Simulation summary

r²SCAN predicts that Ag and Cd on each other's sites in Ag2CdSiS4 (Pmn21) (charge: 0) has an energy to exchange two nearby atoms of 0.22 eV.
r²SCAN predicts that Cu and Ge on each other's sites in spinel Cu2GeO4 (I41/amd) (charge: 0) has an energy to exchange two nearby atoms of 2.56 eV.
r²SCAN predicts that the Ge–Pt antisite pair in Pt2Ge3 (Pnma, No. 62) (charge: 0) has an energy to exchange two nearby atoms of 2.72 eV.
r²SCAN predicts that the V–Zn antisite pair in brannerite-type zinc metavanadate (C2/m, No. 12) (charge: 0) has an energy to exchange two nearby atoms of 2.34 eV.
r²SCAN predicts that the Ba–Ca antisite pair in Ba3CaRhO6 (R-3c, No. 167) (charge: 0) has an energy to exchange two nearby atoms of 2.12 eV.
r²SCAN predicts that the Sn–Ti antisite pair in TiSn3O8 (Immm, No. 71) (charge: 0) has an energy to exchange two nearby atoms of -0.20 eV.
r2SCAN+U predicts that O and P on each other's sites in Cr2(PO4)(P2O7) (C2/c) (charge: 0) (remark: ends as another defect, in which an exchanged atom lies far from the site that it was given) has an energy to exchange two nearby atoms of 7.33 eV.
r²SCAN predicts that Ba and Ca on each other's sites in Ba2CaMoO6 (Fm-3m) (charge: 0) has an energy to exchange two nearby atoms of 2.89 eV.
r²SCAN gives the Co–Ta antisite pair in C15 TaCo2 (Fd-3m, No. 227) (charge: 0) an energy to exchange two nearby atoms of 0.91 eV.
r²SCAN gives the Bi–Lu antisite pair in LuBiO4 (C2/c, No. 15) (charge: 0) an energy to exchange two nearby atoms of 1.28 eV.
r²SCAN gives the Ba–Tm antisite pair in BaTm2O4 (Pnma, No. 62) (charge: 0) an energy to exchange two nearby atoms of 2.59 eV.
r²SCAN predicts that the Hf–O antisite pair in antipolar orthorhombic hafnia (charge: 0) (remark: ends as another defect, in which an exchanged atom lies far from the site that it was given) has an energy to exchange two nearby atoms of 7.06 eV.
r²SCAN predicts that the Al–Ta antisite pair in Ta3Al2C (P4132, No. 213) (charge: 0) has an energy to exchange two nearby atoms of 2.68 eV.
r2SCAN+rVV10 gives the Ga–Ge antisite pair in α-gallium germanium telluride (charge: 0) an energy to exchange two nearby atoms of 0.73 eV.
r²SCAN predicts that the In–W antisite pair in orthorhombic indium tungstate (charge: 0) has an energy to exchange two nearby atoms of 4.66 eV.
r2SCAN+rVV10 predicts that the O–V antisite pair in vanadium(V) oxide (V2O5) (Pnma, No. 62) (charge: 0) (remark: ends as another defect, in which an exchanged atom lies far from the site that it was given) has an energy to exchange two nearby atoms of 5.16 eV.